Au$_4$Cu$_2$Li$_2$Zn [C2/m]; r2SCAN meta-GGA; volume of the conventional unit cell 266.7 Å³; number of atoms in the cell 18
Pt$_2$AgCu [P4mm]; r2SCAN+rVV10; cell volume V (Z = 1) 58.61 Å³; volume per atom 14.65 Å³
cubic barium titanate; DFT (PBEsol); unit cell volume (Z = 1) 63.14 Å³
ordered YSb$_{0.5}$As$_{0.5}$ [R$\bar{3}$m]; r2SCAN+rVV10; volume of the conventional unit cell (hexagonal axes) 322.7 Å³; number of atoms in the cell 12
WRh$_2$Cu [Fmmm]; DFT (PBEsol) (remark: doubtful: it relaxed to a cell whose proportions differ from the given one's by over 8%); cell volume (16 atoms) 215.4 Å³
ordered Ga$_{0.5}$Al$_{0.5}$N [Pmc2$_1$]; DFT-LDA; cell volume V (16 atoms) 170.9 Å³
Ge$_7$C [P$\bar{4}$3m]; PET-MAD-S 1.6 (machine-learned potential); unit cell volume (8 atoms) 157.4 Å³
LaPt$_2$Sn$_2$ [C2/m]; r2SCAN meta-GGA; unit-cell volume 232.6 Å³; number of atoms in the cell 10; volume per atom 23.26 Å³